r2SCAN+rVV10 with HSE06 band edges run on MgSe2 (100)/cubic GaN (100) heterojunction finished: valence offset (film less substrate) = 1.67 eV, conduction offset (film less substrate) = 1.33 eV
r2SCAN+rVV10 with HSE06 band edges run on ZnTe (111)B/Sb2Te3 (0001) heterojunction finished: valence offset (film less substrate) = 0.445 eV, conduction offset (film less substrate) = 2.27 eV